Simulation summary

At the LAK level, Na2TaNbO6 (Fm-3m) shows a conventional cell volume of 499.2 Å³ and a number of atoms in the cell of 40.
At the PET-OMAD-S (machine-learned potential) level, Ti2Mo5 (C2/m) shows a conventional cell volume (Z = 2) of 214.1 Å³.
According to MACE-MPA-0 (machine-learned potential), ZrNi2Sn (P63/mmc) has a unit cell volume of 128.5 Å³ and a number of atoms in the cell of 8.
At the PET-MAD-S 1.6 (machine-learned potential) level, Zn2TiO4 (Imma) shows a volume of the conventional unit cell of 300.7 Å³ and a number of formula units Z of 4.